Computed values

Formula	Space group	System	Theory	Remark	Result
Ca2YMoO6	P21/c	-	r2SCAN+U and HSE06	-	position of the strongest infrared absorption band 545 1/cm; integrated molar absorption coefficient of the strongest IR band 1270 km/mol; combined IR intensity of all vibrational modes 12136 km/mol; highest polar LO phonon frequency 753 1/cm
(110) Ni2VP3 surface	Pmc21	t_film = 9.0 Å	PBEsol	-	D(E) averaged from about 0.2 eV below to about 0.2 eV above EF 0.517 states/eV per atom
YOF	Pnma	native yttrium interstitial (Y_i)	r2SCAN with HSE06 band edges	-	ZPL position for hole capture by a center of charge +2 4.05 eV; relaxation energy for hole capture in charge state +2 1.05 eV; mean phonon energy ħω for hole capture at q = +2 55 meV; classical NMP hole-capture barrier (initial charge state +2) 2.15 eV; Eem (radiative h⁺ capture, initial charge +2) 3.00 eV; emission linewidth at room temperature for hole capture by the +2 charge state 0.64 eV
LiBaInP2	I-4m2	-	HSEsol	-	atomic volume 22 Å^3/atom
BiScS3	R3c	-	r2SCAN	-	per-atom electron population of the occupied Bi(6s) states 2.0; occupied Bi 6s band center relative to the valence band maximum -10.07 eV; per-atom electron population of the occupied Bi(6p) states 2.1; per-atom electron population of the occupied Sc(3d) states 1.6; per-atom electron population of the occupied S(3p) states 4.8; occupied S 3p band center relative to the valence band maximum -2.35 eV
B1 magnesium oxide (100) deposited on cubic iron(100)	-	-	r2SCAN+rVV10	an idealized interface; this method failed its lab check	frozen-ion inverse interfacial capacitance -0.2 m²/F; clamped-ion EOT penalty -0.1 angstrom
NaTlRuF6	P312	-	r2SCAN	-	average QTAIM charge of Na 0.91 e; average QTAIM charge of Tl 0.94 e; average QTAIM charge of Ru 2.20 e; average QTAIM charge of F -0.67 e
In3Se4	R-3m	-	optB86b-vdW	-	D(E) averaged from about 0.4 eV below to about 0.4 eV above EF 0.184 states/eV per atom
CaMgIn6	P-6m2	-	r2SCAN	-	Drude plasma frequency 6.88 eV; rms electron group velocity at EF 10.0 ×10⁵ m/s; bulk resistivity × electron mean free path 10.9 ×10⁻¹⁶ Ω m²; ħω_p,min 6.81 eV; ωp,max 7.02 eV; best-axis ρλ 10.4 ×10⁻¹⁶ Ω m²
Ta2Cr4C3As3	C2/c	-	r2SCAN	-	minimum chromium–carbon bond distance d_min 2.12 angstrom; minimum tantalum–carbon bond distance d_min 2.15 angstrom; minimum chromium–arsenic bond distance d_min 2.53 angstrom
Na3Mg2Mo3O8	I213	-	r2SCAN+U	-	K0 133 GPa
Ba2YAlTe5	Cmc21	-	r2SCAN+rVV10	-	splitting of the top two valence bands 0.02 eV
LaPtAs	P63/mmc	neutral lanthanum-site vacancy (V_La)	r2SCAN	-	M_tot(with vacancy) − M_tot(pristine) 0.00 μB
FrCs3Br4	Cmmm	-	PBEsol	-	lowest zone-centre optic mode frequency (negative when imaginary) 22.67 1/cm; mean clamped-ion dielectric constant 2.681; static refractive index n(0) averaged over directions 1.637
EuCuIn4	Cmcm	-	r2SCAN	-	unscreened free-electron (Drude) plasma energy 4.09 eV; minimum unscreened plasma energy over polarizations 3.80 eV; lowest plasmon energy ħω_pl 11.73 eV; plasmonic quality factor −ε1/ε2 at 633 nm 0.68; solar absorptance of an opaque sample 29 %; visible light transmittance of a 10 nm film 18 %
cubic perovskite BaZrO3	-	fluorine atom occupying an oxygen lattice site (F_O), optimal growth conditions for forming the defect	r2SCAN with HSE06 band edges	further charges may be stable	E_form at the VBM (q = +1) -3.71 eV; E_form at the VBM (q = 0) 0.97 eV